Compound & Space group & Theory & Cell volume V (32 atoms) [Å³] \\
\hline
monoclinic Li2NbOCl4 & C2/m & r²SCAN+rVV10 & 604.2 \\